Computed values

When Hf4RuIr3 (space group I4/mmm) is calculated with r2SCAN meta-GGA, the E_above_hull is 74 meV per atom, the cohesive energy per atom is 7.57 eV atom⁻¹, the total DOS at the Fermi energy is 0.49 per eV per atom, the band value of the electronic specific heat coefficient is 9.28 mJ/(mol K²), the ρ is 16.64 g/cm^3 and the SOC-corrected formation energy is -0.938 eV atom⁻¹.

When Mn3Pt12W (space group P4/mmm) is calculated with r2SCAN meta-GGA, the E_above_hull is 7 meV per atom, the cohesive energy per atom is 5.82 eV atom⁻¹, the total DOS at the Fermi energy is 0.69 per eV per atom, the band value of the electronic specific heat coefficient is 25.9 mJ/(mol K²), the ρ is 18.52 g/cm^3 and the SOC-corrected formation energy is -0.433 eV atom⁻¹.

When Nb3Ni6Ta4 (space group R-3m) is calculated with r2SCAN meta-GGA, the E_above_hull is 4 meV per atom, the cohesive energy per atom is 6.33 eV atom⁻¹, the total DOS at the Fermi energy is 1.03 per eV per atom, the band value of the electronic specific heat coefficient is 31.7 mJ/(mol K²), the ρ is 12.13 g/cm^3 and the SOC-corrected formation energy is -0.252 eV atom⁻¹.

We ran r2SCAN meta-GGA on Co2GeLa6 (space group Immm) and found that its E_above_hull is 76 meV per atom, its cohesive energy per atom is 4.33 eV atom⁻¹, its total DOS at the Fermi energy is 0.48 per eV per atom, its band value of the electronic specific heat coefficient is 10.17 mJ/(mol K²) and its ρ is 6.77 g/cm^3.

We ran r2SCAN meta-GGA on CuGaIrNi (space group Pmmm) and found that its E_above_hull is 48 meV per atom, its cohesive energy per atom is 4.83 eV atom⁻¹, its total DOS at the Fermi energy is 0.68 per eV per atom, its band value of the electronic specific heat coefficient is 6.40 mJ/(mol K²), its ρ is 12.78 g/cm^3 and its SOC-corrected formation energy is -0.200 eV atom⁻¹.

We ran r2SCAN meta-GGA on SrNiRhAs2 (space group I-4m2) and found that its E_above_hull is 44 meV per atom, its cohesive energy per atom is 4.29 eV atom⁻¹, its total DOS at the Fermi energy is 0.74 per eV per atom, its band value of the electronic specific heat coefficient is 8.75 mJ/(mol K²) and its ρ is 6.84 g/cm^3.

We ran r2SCAN meta-GGA on LaRh5P3 (space group Cmcm) and found that its E_above_hull is 76 meV per atom, its cohesive energy per atom is 5.57 eV atom⁻¹, its total DOS at the Fermi energy is 0.45 per eV per atom, its band value of the electronic specific heat coefficient is 9.54 mJ/(mol K²) and its ρ is 8.69 g/cm^3.

We ran r2SCAN meta-GGA on As2NiPd2V (space group Pmc21) and found that its E_above_hull is 37 meV per atom, its cohesive energy per atom is 4.29 eV atom⁻¹, its total DOS at the Fermi energy is 0.38 per eV per atom, its band value of the electronic specific heat coefficient is 5.40 mJ/(mol K²) and its ρ is 8.93 g/cm^3.

When Ba4InIr3O12 (space group C2/m) is calculated with r2SCAN meta-GGA, the E_above_hull is 0.0 meV per atom, the cohesive energy per atom is 5.25 eV atom⁻¹, the total DOS at the Fermi energy is 0.29 per eV per atom, the band value of the electronic specific heat coefficient is 13.4 mJ/(mol K²), the ρ is 8.34 g/cm^3 and the SOC-corrected formation energy is -1.972 eV atom⁻¹.

We ran r2SCAN meta-GGA on AgAl2Y3 (space group P4/mmm) and found that its E_above_hull is 27 meV per atom, its cohesive energy per atom is 4.14 eV atom⁻¹, its total DOS at the Fermi energy is 0.60 per eV per atom, its band value of the electronic specific heat coefficient is 8.46 mJ/(mol K²) and its ρ is 5.02 g/cm^3.

When Cu2La2Si3 (space group Cmcm) is calculated with r2SCAN meta-GGA, the E_above_hull is 86 meV per atom, the cohesive energy per atom is 4.87 eV atom⁻¹, the total DOS at the Fermi energy is 0.18 per eV per atom, the band value of the electronic specific heat coefficient is 2.94 mJ/(mol K²) and the ρ is 5.93 g/cm^3.

When C15 Co2Nb (space group Fd-3m) is calculated with r2SCAN meta-GGA, the E_above_hull is 15 meV per atom, the cohesive energy per atom is 5.36 eV atom⁻¹, the total DOS at the Fermi energy is 0.69 per eV per atom, the band value of the electronic specific heat coefficient is 4.86 mJ/(mol K²) and the ρ is 8.99 g/cm^3. When it is measured, the Sommerfeld coefficient is 18.9 mJ/(mol K²) (MgCu2 type).